DFT results

* In7P5As2 (space group R3m): DFT-PBE conventional cell volume (hexagonal axes, Z = 3) 1168 Å³
* MgMn2Zn3S2Se4 (space group Cm): DFT-PBEsol cell volume V (24 atoms) 539.7 Å³, volume per atom 22.49 Å³
* ScZr2N (space group P6_3/mmc): DFT-PBEsol unit cell volume 142.7 Å³, number of atoms in the cell 8
* Ti2NiPtCu2Al2 (space group P-4m2): DFT (r2SCAN) unit cell volume 108.8 Å³, number of atoms in the cell 8, volume per atom 13.60 Å³
* TiTa (space group Cmmm): EAM (force field) unit cell volume (Z = 2) 71.46 Å³, volume per atom 17.87 Å³
* Ta2Nb9 (space group C2/m): DFT (r2SCAN) volume of the conventional unit cell 396.6 Å³, number of atoms in the cell 22
* SrBi2O6 (space group P-31m): DFT (r2SCAN) conventional cell volume (9 atoms) 144.5 Å³, volume per atom 16.05 Å³
* Mg3Cd5C4 (space group P-43m): DFT (r2SCAN) unit cell volume (12 atoms) 182.1 Å³, volume per atom 15.17 Å³